formula	symmetry	theory	900 K conductivity-to-relaxation-time ratio (undoped) [×10¹⁸ per Ω m s]
Cu6TaNbS8	P-4m2	r²SCAN + spin-orbit coupling	0.00010